Within r2SCAN+D3(BJ), TeSe2 in #12 is found to have a calculated band gap Eg of 0.20 eV.
Within r2SCAN+rVV10 with HSE06 band edges, a tantalum-for-molybdenum substitution in P-copper(I) tetrathiomolybdate (in the growth that favours it most) is found to have a formation energy (EF = Eg/2) of 0.29 eV.
Within r2SCAN shifted to the HSE06 gap, LuGaO3 in P63cm is found to have an absorption threshold for vertical transitions at α = 1 μm⁻¹ of 4.72 eV, a calculated E_onset − Eg of 0.10 eV, an absorption threshold for vertical transitions at α = 10 μm⁻¹ of 5.80 eV, a direct optical absorption coefficient α at λ = 589 nm of 0.00 per μm and a theoretical maximum power conversion efficiency of a 0.5 μm thick solar cell from direct absorption of 0.0 %.
Within HSE06@PBE, MgCdZn2O4 in #156 is found to have a calculated min. direct gap of 1.975 eV.
Within r²SCAN, SrCuIn5 in #123 is found to have an abs. cross section per particle volume (small sphere in water, 400–700 nm) of 12 μm²/μm³ and an abs. cross section per particle volume (small sphere in water, 700–1350 nm) of 2.8 μm²/μm³.
Rb2Zn5As4 in #63 was studied in r2SCAN shifted to the HSE06 gap, where its long-wavelength index of refraction equals 3.39, its electronic contribution to the dielectric constant equals 11.5, its n(589 nm) equals 4.28, its Δn (long-wavelength limit) equals 0.093, its optical anisotropy Δn (589 nm) equals 0.297 and its absorption threshold for vertical transitions at α = 1 μm⁻¹ equals 1.39 eV.
3R-WS2 in R3m was studied in r2SCAN+rVV10, where its elastic compliance sum S11 + S12 at 0 K equals 3.26 1/TPa, its S13 at 0 K equals -0.92 1/TPa and its S33 at 0 K equals 23.9 1/TPa.
Y5SbAs4 in #87 was studied in r2SCAN+rVV10, where its Bader volume averaged over Y sites equals 15.8 Å3, its Bader volume averaged over Sb sites equals 38.9 Å3 and its Bader volume averaged over As sites equals 34.2 Å3.
Within r²SCAN, Lu2S3 (lutetium sesquisulfide) in #148 is found to have a lowest ω_opt(Γ) (< 0 if imaginary) of 71.58 1/cm, an average electronic part of the relative permittivity of 5.493, a direction-averaged n(0) of 2.344 and a birefringence (ne − no) of -0.123.
Within r2SCAN with HSE06 band edges, interstitial Y in M'-YTaO4 in P2/c is found to have a zero-phonon transition energy for hole capture by the q = +2 defect of 3.61 eV, a relaxation energy for hole capture in charge state +2 of 0.64 eV, an average vibrational quantum for hole capture by a center of charge +2 of 64 meV, a classical activation barrier to radiationless hole capture at a centre of charge +2 of 3.42 eV, a photoluminescence peak energy for radiative recombination of a valence-band hole with the defect in charge state +2 of 2.97 eV and an emission bandwidth at room temperature for hole capture by a center of charge +2 of 0.52 eV.
Within r²SCAN, ZrMoN in #129 is found to have a cell volume per atom of 13.5 Å³/atom.
MgPt3Si2 in C2/m was studied in r²SCAN, where its ωp equals 3.53 eV, its Fermi-surface rms average of vF equals 5.17 ×10⁵ m/s, its resistivity–mean free path product (ρλ) equals 22.4 ×10⁻¹⁶ Ω m², its lowest plasma frequency ωp equals 1.98 eV, its ωp,max equals 4.32 eV and its ρλ product along the best axis equals 15.1 ×10⁻¹⁶ Ω m².
Within r²SCAN, La6CoAg2 in #14 is found to have a 5d-projected electron count per La site in the occupied bands of 2.2, a centre of gravity of the occupied La 5d states with respect to the Fermi energy of -1.32 eV, a 4f-projected electron count per La site in the occupied bands of 0.1, a centre of gravity of the occupied La 4f states with respect to the Fermi energy of -1.25 eV, a 3d-projected electron count per Co site in the occupied bands of 7.9 and a centre of gravity of the occupied Co 3d states with respect to the Fermi energy of -2.10 eV.
Rb2CeP2S7 in #5 was studied in r2SCAN+rVV10, where its cell volume per atom equals 27.8 Å³/atom.
Within HSE, KLaI4 in P4/mmm (remark: doubtful: two programs disagree under PBEsol) is found to have a calculated min. direct gap of 3.015 eV.
Within PBEsol+DMFT, MnPtPd2 in #123 is found to have a maximum dynamically screened moment of a d shell in the paramagnetic state of 3.961 Bohr magnetons and a largest instantaneous d-shell moment m_inst of 4.062 Bohr magnetons.
Within r²SCAN, NiAgIn in #63 is found to have a spectral reflectance R(λ) at 450 nm of 49 %, a spectral reflectance R(λ) at 550 nm of 48 %, a spectral reflectance R(λ) at 633 nm of 48 % and a spectral reflectance R(λ) at 650 nm of 49 %.
An oxygen-for-arsenic substitution in Ba3Si2As4 in #15 (site 8f at 0.24 0.43 0.25, in the growth that favours it most) was studied in r2SCAN+rVV10 with HSE06 band edges, where its E_f(q = +1, EF = E_VBM) equals 0.76 eV, its E_f(q = 0, EF = E_VBM) equals 2.06 eV and its E_f(q = -1, EF = E_VBM) equals 3.89 eV.
Within r²SCAN, MnCo in Pmma (+0.5% biaxial strain in the (001) plane) is found to have a lowest ω_opt(Γ) (< 0 if imaginary) of 155.6 1/cm.
Within r²SCAN, Na2Zn2Si2O7 in #40 is found to have a Frohlich constant for electrons of 2.46, an electron polaron binding energy of 146 meV, an effective mass of the electron polaron of 0.74 m_e, a hole Fröhlich parameter αh of 8.13 and a mean longitudinal optical phonon energy of 57 meV.
Within r²SCAN, LaMn2SiN in #63 (at 300 K) is found to have a κL along a of 11 W/(m·K), a κ_lat (b axis) of 9.6 W/(m·K) and a κph ∥ c of 11 W/(m·K).
Ag substituting for Cu in YCuSnS3 in Ama2 (1 in 6) was studied in HSE, where its substitution energy E_sub equals 0.61 eV.
In2Al4N3P3 in #156 (on the lattice of In2Al4N3As3) was studied in r²SCAN, where its average nearest-neighbor distance ⟨dNN⟩ equals 2.145 Å and its P-site bond distance averaged over the first neighbor shell equals 2.373 Å.
Within r2SCAN+rVV10, C14H12Br2S3 in P21212 is found to have an energy separation between the two highest valence bands of 0.00 eV.